## LiYMo2O8 (lithium yttrium double molybdate) in I-4
r2SCAN results
volume of the conventional unit cell (24 atoms): 291.6 Å³

## Ca4InGeN2 in Amm2
r2SCAN results
volume of the unit cell: 331.0 Å³
number of atoms in the cell: 16

## Cs2CdTiO4 in I-4
r²SCAN+D3(BJ) results
conventional cell volume (16 atoms): 320.0 Å³
volume per atom: 20.00 Å³

## AlB2-type scandium diboride in P6/mmm
r2SCAN results
unit-cell volume: 30.15 Å³
number of formula units Z: 1